| crystal | symmetry | case | method | remark | result |
|---|---|---|---|---|---|
| Ba2HfSe2S2 | I4/mmm, tetragonal | La substituting for Ba | r²SCAN+rVV10 with HSE06 band edges | - | donor level (+/0) above E_v 1.40 eV; donor level (+/0) below E_c 0.01 eV |
| bixbyite In2O3 | Ia-3 | Sn on In's site next to interstitial F | PBE0 | Sn_In–F_i(+1) is lower with its parts further apart | donor level (+/0) above E_v 0.80 eV |
| LaRhO3 | Pnma | interstitial H | r²SCAN with HSE06 band edges | - | donor level (+/0) above E_v 1.76 eV; donor level (+/0) below E_c 0.38 eV; acceptor level (0/−) above E_v 2.03 eV; acceptor level (0/−) below E_c 0.10 eV |
| As2Se3 | Pnma | Ge on As's site, site 4c at 0.05 0.25 0.17 | DD-RSH-CAM | The perfect crystal gains by a distortion that a defect or a carrier set off in another calculation, so it is probably unstable at 0 K, and these numbers are for the undistorted form | transition level (+/−) above E_v 0.57 eV; transition level (+/−) below E_c 0.63 eV |
| glassy Si–N (42.9 at.% Si and 57.1 at.% N) | - | As substituting for Si, averaged over sites | r²SCAN | the same calculation in HSE06 failed its lab check in oxides; a learned potential made the glass | donor level (+/0) above E_v 1.61 eV; acceptor level (0/−) above E_v 1.23 eV; transition level (+/−) above E_v 1.42 eV |
| stannite Cu2CdSiTe4 | I-42m | interstitial H | HSE | - | transition level (+/−) above E_v 0.45 eV; transition level (+/−) below E_c 0.85 eV |
| ordered CuAlSe1.5S0.5 | C2, monoclinic | Se vacancy, Wyck. 2a, frac. coords. 0 0.73 0 | HSE | - | transition level (2+/0) above E_v 0.61 eV; transition level (2+/0) below E_c 1.85 eV; acceptor level (0/−) above E_v 1.61 eV; acceptor level (0/−) below E_c 0.85 eV; double acceptor level (−/2−) above E_v 2.10 eV; double acceptor level (−/2−) below E_c 0.36 eV |
| RbYO2 | R-3m, rhombohedral | O self-interstitial | HSE | - | donor level (+/0) above E_v 0.67 eV; donor level (+/0) below E_c 4.49 eV; transition level (0/2−) above E_v 3.33 eV; transition level (0/2−) below E_c 1.83 eV |
| podlesnoite (BaCa2(CO3)2F2) | - | S substituting for F | HSE | - | triple donor level (3+/2+) above E_v 0.57 eV; triple donor level (3+/2+) below E_c 6.21 eV; double donor level (2+/+) above E_v 0.82 eV; double donor level (2+/+) below E_c 5.96 eV; donor level (+/0) above E_v 2.52 eV; donor level (+/0) below E_c 4.26 eV |
| Y2(CN2)3 | R-3c | interstitial N | DD-RSH-CAM | - | transition level (+/−) above E_v 3.70 eV; transition level (+/−) below E_c 3.04 eV; double acceptor level (−/2−) above E_v 6.09 eV; double acceptor level (−/2−) below E_c 0.65 eV; triple acceptor level (2−/3−) above E_v 6.21 eV; triple acceptor level (2−/3−) below E_c 0.53 eV |
| Cd(HF)(AsF6)2 | P21/c | F vacancy | DD-RSH-CAM | From another starting structure this defect rearranged the whole cell, so a lower form exists, its energies are upper limits, and its levels may be wrong | donor level (+/0) above E_v 8.21 eV; donor level (+/0) below E_c 3.87 eV; acceptor level (0/−) above E_v 8.58 eV; acceptor level (0/−) below E_c 3.50 eV |
| glassy Sr0.2Ti0.2O0.6 | - | Al substituting for Ti, averaged over sites | HSE | this method failed its lab check; a learned potential made the glass | acceptor level (0/−) above E_v 1.07 eV; acceptor level (0/−) below E_c 3.73 eV |
| Ba3MgSb2O9 | P63/mmc, hexagonal | Sb vacancy | HSE | - | acceptor level (0/−) above E_v 1.59 eV; acceptor level (0/−) below E_c 3.23 eV; double acceptor level (−/2−) above E_v 2.74 eV; double acceptor level (−/2−) below E_c 2.07 eV; transition level (2−/5−) above E_v 2.80 eV; transition level (2−/5−) below E_c 2.02 eV |
| La3GaO6 | Cmc21, orthorhombic | Ga self-interstitial | r²SCAN with HSE06 band edges | further charges may be stable | transition level (3+/+) above E_v 2.95 eV; transition level (3+/+) below E_c 2.53 eV; transition level (+/2−) above E_v 4.09 eV; transition level (+/2−) below E_c 1.39 eV |
| h-boron nitride | - | C interstitial | DD-RSH-CAM | - | acceptor level (0/−) above E_v 2.96 eV; acceptor level (0/−) below E_c 3.78 eV; double acceptor level (−/2−) above E_v 4.84 eV; double acceptor level (−/2−) below E_c 1.90 eV |
| ferroelectric orthorhombic hafnium oxide | - | La substituting for Hf | PBE0 | - | acceptor level (0/−) above E_v 1.13 eV |